1. AlBN2 (space group P-4m2): PBEsol unit cell volume 32.27 Å³, number of formula units Z 1, volume per atom 8.068 Å³
2. Hg1 Mg1 S2 (space group No. 156): PBEsol volume of the conventional unit cell 95.98 Å³, number of formula units Z 1